DFT results

r2SCAN predicts that glassy Si$_{0.73}$Ta$_{0.14}$Al$_{0.13}$O$_{1.29}$N$_{0.477}$ (remark: a learned potential made the glass) has a formation energy of -2.332 eV per atom.